Simulation summary

HSE06 gives Br3H4MnN (space group P63) a calculated least direct gap of 4.70 eV.

r²SCAN predicts that Pt4Sc5Zr (space group P4/mmm) has a colour CIELAB (L*) of 80, a colour CIELAB (a*) of 1, a colour CIELAB (b*) of 21 and a colour CIELAB (C*) of 21.

r²SCAN-L gives ordered Hf0.5Zr0.5NiAuAl (space group P-3m1) (2 + 2 superlattice) a density of states within about 0.4 eV of the Fermi level of 0.471 states/eV per atom.

r²SCAN gives ordered Al1.5Ga0.5O3 (space group Pc) a static dielectric constant of 13.